DFT results

Compound  Symmetry  Method  Result
TiLiB  Cmcm  hybrid DFT (HSE06)  volume of the unit cell (Z = 4) 159.2 Å³
Hf$_2$ScRh$_2$In$_3$  Ama2  DFT-PBEsol  volume of the unit cell (32 atoms) 613.7 Å³
Mg$_8$Hg$_4$Zn$_4$SeS$_{15}$  Cm  r2SCANh  volume of the unit cell 1453 Å³; number of atoms in the cell 64
YbAlSi  Cmcm  DFT (r2SCAN)  volume of the unit cell 231.8 Å³; number of atoms in the cell 12; volume per atom 19.32 Å³
SnGeCSi$_5$  Cm  DFT-PBEsol  volume of the unit cell (Z = 2) 301.7 Å³; volume per atom 18.86 Å³
BaTaS$_3$  P6$_3$/mmc  DFT (r2SCAN)  volume of the unit cell 236.6 Å³; number of atoms in the cell 10
NbO  Pm$\bar{3}$m  DFT (r2SCAN)  volume of the unit cell 75.00 Å³; number of formula units Z 3
ZrCrSb  Pnma  DFT (r2SCAN)  volume of the unit cell 239.4 Å³; number of atoms in the cell 12
hexagonal Mn$_3$Ge  -  RPBE  volume of the unit cell 100.6 Å³; number of atoms in the cell 8
cubic BAs  F-43m  DFT-PBE  volume of the unit cell (Z = 4) 111.7 Å³
Nb$_3$Ge$_2$Sn  P3m1  DFT (r2SCAN)  volume of the unit cell 260.8 Å³; number of formula units Z 2
hcp Ag  -  PET-MAD-S 1.6 (machine-learned potential)  volume of the unit cell (2 atoms) 34.94 Å³; volume per atom 17.47 Å³
NiAs-type MnTe  -  DFT-PBE  volume of the unit cell (4 atoms) 93.81 Å³
Cu2MgSiTe4  I-42m  r2SCAN+rVV10  volume of the unit cell (Z = 2) 438.4 Å³; volume per atom 27.40 Å³
SnSeClI  Cm  PBE+D3(BJ)  volume of the unit cell (Z = 8) 1034 Å³; volume per atom 32.32 Å³
CsTlRuH$_6$  F$\bar{4}$3m  DFT-PBEsol  volume of the unit cell 460.1 Å³; number of atoms in the cell 36; volume per atom 12.78 Å³
ZnCd$_5$O$_6$  P31m  CHGNet 0.3.0 (machine-learned potential)  volume of the unit cell 194.1 Å³; number of atoms in the cell 12
RbCaGaTe3  Cmcm  r2SCAN+rVV10  volume of the unit cell (Z = 4) 846.2 Å³
RuMnPtNi  Pmmm  DFT-PBEsol  volume of the unit cell (4 atoms) 50.61 Å³
Cd$_2$Hg$_3$Se$_2$TeS$_2$  Pm  mBEEF  volume of the unit cell (20 atoms) 583.6 Å³
TiCoRh  P2/c  MACE-MPA-0 (machine-learned potential)  volume of the unit cell (24 atoms) 321.4 Å³; volume per atom 13.39 Å³
ordered ZnS$_{0.75}$Te$_{0.25}$  R3m  WC  volume of the unit cell (hexagonal axes) 507.8 Å³; number of atoms in the cell 24
HfCoSi  I4/mmm  DFT-PBEsol  volume of the unit cell 171.8 Å³; number of formula units Z 4
BaGdCuO$_2$(BO$_3$)  P4bm  DFT (r2SCAN)  volume of the unit cell 222.5 Å³; number of atoms in the cell 18
NbO$_2$  P6$_3$/mmc  PBE+D3(BJ)  volume of the unit cell (6 atoms) 74.05 Å³
FrGdHgSe$_3$  Cmcm  r2SCAN+rVV10  volume of the unit cell (Z = 4) 766.8 Å³
Rb$_5$NaF$_6$  C2/m  DFT (r2SCAN)  volume of the unit cell (24 atoms) 494.2 Å³
Zn$_4$P$_2$IBr  I$\bar{4}$  DFT (r2SCAN)  volume of the unit cell (16 atoms) 393.6 Å³
AgCu$_5$Sn$_2$  Pm  DFT-PBEsol  volume of the unit cell 117.1 Å³; number of formula units Z 1
TiGe  Fm$\bar{3}$m  DFT-PBE  volume of the unit cell 140.2 Å³; number of atoms in the cell 8
BaB$_4$O$_7$  R$\bar{3}$  r2SCAN+rVV10  volume of the unit cell (hexagonal axes) 415.8 Å³; number of formula units Z 3
Au2O3  Fdd2  DFT (r2SCAN)  volume of the unit cell (Z = 8) 530.0 Å³